half-Heusler ZrCoBi
functional: PET-OMat-S (machine-learned potential)
cell volume per atom: 20.1 A^3/atom

K₂TlNpBr₆ in P2₁/c
functional: r²SCAN+rVV10
cell volume per atom: 35.7 A^3/atom